Calculated properties

- Al3Zr2C4 (#194): PBE unit cell volume (18 atoms) 217.6 Å³
- GaZnSr (#194): PET-OMat-S (machine-learned potential) (remark: doubtful: it relaxed to a cell whose proportions differ from the given one's by over 8%) unit cell volume 150.7 Å³, number of formula units Z 2
- PdCs2Te2 (#71): SevenNet-l3i5+D3(BJ) (machine-learned potential) conventional cell volume (10 atoms) 376.5 Å³
- Sr2AsI (R-3m): PET-OMat-S+D3(BJ) (machine-learned potential) unit-cell volume (hexagonal axes) 419.1 Å³, number of formula units Z 3